LDA gives CuSnP2 (I-42d) a unit cell volume (16 atoms) of 323.8 Å³ and a volume per atom of 20.24 Å³.
MACE-MPA-0 (machine-learned potential) predicts that cubic germanium(II) selenide has a unit cell volume (8 atoms) of 181.5 Å³.
SevenNet-0 (machine-learned potential) gives sodium hexafluorocobaltate (Fm-3m) a unit cell volume of 522.6 Å³ and a number of formula units Z of 4.
PBEsol predicts that RhIn3 (Pnma) has a unit cell volume (16 atoms) of 325.0 Å³.
r2SCAN gives Na3LiMg2Zn2F12 (I41/acd) a unit cell volume of 1946 Å³ and a number of atoms in the cell of 160.
EAM (force field) predicts that L10 NiPt has a unit cell volume of 25.22 Å³ and a number of formula units Z of 1.
PBEsol gives Sr3PbO4 (Pm-3m) a unit cell volume of 135.3 Å³, a number of atoms in the cell of 8 and a volume per atom of 16.91 Å³.
PBEsol predicts that Ti2VSi2 (P4/mbm) has a unit cell volume of 141.7 Å³ and a number of formula units Z of 2.
revPBE gives Th3P4-type La3Te4 a unit cell volume (Z = 4) of 931.0 Å³.
r2SCAN predicts that Y2O2(O2) (P-3m1) has a unit cell volume of 81.60 Å³ and a number of atoms in the cell of 6.
r2SCAN predicts that CaThTa2O8 (C2) has a unit cell volume of 311.0 Å³ and a number of atoms in the cell of 24.
r2SCAN+U gives FeF3 (R3) a unit cell volume (hexagonal axes, Z = 15) of 736.8 Å³.
PET-OMat-S (machine-learned potential) predicts that Y3Ag2Al (P-3m1) has a unit cell volume of 144.9 Å³ and a number of formula units Z of 1.
PBE gives Ac2O2Se (P21/m) a unit cell volume (10 atoms) of 246.5 Å³ and a volume per atom of 24.65 Å³.
r2SCAN gives SrNiRuGe2 (I-4m2) a unit cell volume (10 atoms) of 185.9 Å³.
PBE predicts that PdCuSn2 (Pnnm) has a unit cell volume of 160.0 Å³, a number of formula units Z of 2 and a volume per atom of 20.00 Å³.
PBE gives TiWO5 (Pmm2) a unit cell volume of 189.1 Å³ and a number of formula units Z of 2.
rev-vdW-DF2 predicts that SrAg2SeTe (P3m1) has a unit cell volume (Z = 1) of 136.9 Å³.
HSE06 predicts that La3AgAl3Ge2 (P-62m) has a unit cell volume of 209.4 Å³ and a number of formula units Z of 1.
r2SCAN+D4 gives RbY(TeO3)2 (Pnma) a unit cell volume of 708.0 Å³ and a number of formula units Z of 4.
r2SCAN gives Ir2Sn3 (C2/c) a unit cell volume of 435.2 Å³ and a number of atoms in the cell of 20.
PBEsol predicts that Li3CrO8 (I-42m) has a unit cell volume of 232.0 Å³ and a number of formula units Z of 2.
r2SCAN gives In2PSb (Cm) a unit cell volume of 482.1 Å³, a number of atoms in the cell of 16 and a volume per atom of 30.13 Å³.
r2SCAN gives Cr4AlGa (P4/nmm) (remark: doubtful: the cells may be in different spin or electronic states, so their differences needn't come from the stated change) a unit cell volume of 147.6 Å³ and a number of formula units Z of 2.
SevenNet-0 (machine-learned potential) predicts that HfMoP2 (Imm2) has a unit cell volume of 129.2 Å³ and a number of formula units Z of 2.
PBE predicts that TaIr (Pnma) has a unit cell volume of 131.7 Å³ and a number of atoms in the cell of 8.
PBEsol predicts that Li3Bi (Immm) has a unit cell volume (8 atoms) of 146.7 Å³.
PBEsol gives Ti2FeN (R-3m) a unit cell volume (hexagonal axes, 12 atoms) of 136.0 Å³ and a volume per atom of 11.34 Å³.
HSE06 predicts that WRu3Ge4 (R3) has a unit cell volume (hexagonal axes, Z = 3) of 345.4 Å³.
MACE-MPA-0 (machine-learned potential) gives BaPbSn2O6 (I-42m) a unit cell volume (Z = 2) of 285.9 Å³.
SCAN+rVV10 predicts that BiSb3Te6 (Cm) has a unit cell volume (20 atoms) of 674.2 Å³.
SevenNet-0 (machine-learned potential) gives Li2CoTiO4 (P2/m) a unit cell volume (8 atoms) of 74.84 Å³ and a volume per atom of 9.355 Å³.